Ni3Sn in P63/mmc, -2.4% uniaxial strain along [1-100] by HSE06 → wavenumber of the lowest-lying optical phonon at the Brillouin zone centre (negative if imaginary) 101.3 cm-1
WHf2N in No. 71 by PBEsol → wavenumber of the lowest-lying optical phonon at the Brillouin zone centre (negative if imaginary) 125.4 cm-1
GaNiCuTi in No. 216 by r2SCAN → density of states within about 0.2 eV of the Fermi energy 0.431 states/eV per atom, ⟨v_F⟩ 3.410 10⁵ m/s, polycrystalline shear modulus in the Voigt-Reuss-Hill approximation 57.36 GPa, Young's modulus (Voigt–Reuss–Hill average) 154.5 GPa, elastic constant C11 197.8 GPa, elastic constant C12 152.8 GPa
Ag2ZrSe2O6F2 in No. 64, (0 2 1) face, terminated by half a layer of Ag2Se4, with O beneath by r2SCAN → computed surface electronic gap 0.42 eV
PaHo2Cs2S6 in No. 12 by HSE06 (remark: 4f levels left out) → computed lowest direct bandgap 1.95 eV
RuCaGe2 in No. 11 by r2SCAN → abs(C_Q) for Ru 36.3 MHz, highest zero-field quadrupole resonance frequency of the Ru nuclei 10.0 MHz
GaInMg6 in No. 123 by r2SCAN → hyperbolic window width 0.00 eV, mean ε2 over 800–2500 nm (interband only, no Drude term) 42
YbI2 (ytterbium(II) iodide) in No. 164, hole-type charge carriers by HSE06 + SOC (remark: The holes are so heavy that they may hop rather than move in bands, which the calculation assumes) → largest ratio of power factor to scattering time at room temperature 6.3 ×10¹⁰ W/(m K² s), largest ratio of power factor to scattering time at 600 K 3.6 ×10¹⁰ W/(m K² s), largest ratio of power factor to scattering time at 900 K 2.4 ×10¹⁰ W/(m K² s)
HgLiCl3 in No. 12 by rVV10 → volume per atom 25 A^3/atom
C17H16Cl2N2 in No. 2 by r2SCAN+rVV10 → E_above_hull 267 meV atom⁻¹, atomization energy per atom 4.91 eV atom⁻¹, ρ_calc 1.42 g/cm3
K2UTe3 in C2/m by r2SCAN+rVV10 → mean atoms-in-molecules (AIM) basin volume for K 22.4 Å³, mean atoms-in-molecules (AIM) basin volume for U 23.4 Å³, mean atoms-in-molecules (AIM) basin volume for Te 51.9 Å³
BiTeO4 in No. 5 by r2SCAN → electron band mass 0.88 mₑ
GaAgTe2O8 in No. 12 by LDA (remark: doubtful: it includes the strain energy of another functional's geometry) → formation energy per atom -1.1 eV atom⁻¹
SnBe2SiAs4 in No. 82 by r2SCAN → rms displacement of As along c at 298 K 0.081 angstrom, √⟨u_⊥c²⟩ of As at 298 K 0.080 angstrom
Na3As in P63/mmc by HSE06 + SOC → intrinsic conductivity per unit relaxation time (σ/τ) at T = 600 K 0.0085 ×10¹⁸ per Ω m s, intrinsic conductivity per unit relaxation time (σ/τ) at T = 900 K 0.14 ×10¹⁸ per Ω m s
Pu3ScCs4S8 in No. 166 by r2SCAN+rVV10 shifted to the HSE06 gap → refractive index for 589 nm light polarised normal to the c axis 2.78, RI at 589 nm (along c) 2.26
La2B8O15 in No. 13 by r2SCAN → rigidity modulus 124 GPa, E 304 GPa, negative ratio of transverse to axial strain 0.23, ρ_calc 4.62 g/cm3, bulk modulus (K) 189 GPa, elastic anisotropy (universal index) 0.33
PtSeS in No. 156 by rev-vdW-DF2 → volume per atom 19 A^3/atom
Pr2NpO6 in Pnnm by r2SCAN (remark: 4f levels left out) → E_above_hull 15 meV atom⁻¹, ρ_calc 6.22 g/cm3, net magnetisation without the 4f contribution 1 μB per formula unit
Zn10MgY in No. 47 by r2SCAN → resistivity–mean free path product along the worst axis 22.4 ×10⁻¹⁶ Ω m²
amorphous Ta68Hf32 oxide by r2SCAN+rVV10 (remark: a learned potential made the glass) → mean Z*_Hf 5.19 e, mean Z*_O -2.43 e, mean Z*_Ta 5.92 e
LaC in C2/m by r2SCAN+rVV10 → interband imaginary permittivity ε″ at 0.5 eV 26, interband imaginary permittivity ε″ at 0.75 eV 26, interband imaginary permittivity ε″ at 1 eV 26, interband imaginary permittivity ε″ at 1.25 eV 19, interband imaginary permittivity ε″ at 1.5 eV 13, interband imaginary permittivity ε″ at 2 eV 7.3
PoAlGaTe4 in No. 82 by r2SCAN → harmonic mean of the directional hole effective masses 1.022 mₑ
Ta3InC in Cmcm by r2SCAN → 5d-projected local density of states at the Fermi level per eV per tantalum atom 0.55, 5s-projected local density of states at the Fermi level per eV per indium atom 0.012, 5p-projected local density of states at the Fermi level per eV per indium atom 0.10, 2p-projected local density of states at the Fermi level per eV per carbon atom 0.047